ZnSm (Pm-3m, no. 221)
functional: DFT-r2SCAN
remark: metallic, and in good metals electrons carry most of the heat
speed of longitudinal sound waves: 3.53 km/s
transverse sound velocity: 1.93 km/s
Debye velocity: 2.15 km/s
θ_D: 223 K
minimum lattice thermal conductivity κ_min: 0.50 W/(m·K)

CoFe4 (Fmmm, no. 69)
functional: DFT-r2SCAN
remark: metallic, and in good metals electrons carry most of the heat
speed of longitudinal sound waves: 6.13 km/s
transverse sound velocity: 3.29 km/s
Debye velocity: 3.67 km/s
θ_D: 484 K
minimum lattice thermal conductivity κ_min: 1.4 W/(m·K)

AuSrBaO3 (C2/m, no. 12)
functional: DFT-r2SCAN
speed of longitudinal sound waves: 4.37 km/s
transverse sound velocity: 2.32 km/s
Debye velocity: 2.59 km/s
θ_D: 299 K
minimum lattice thermal conductivity κ_min: 0.75 W/(m·K)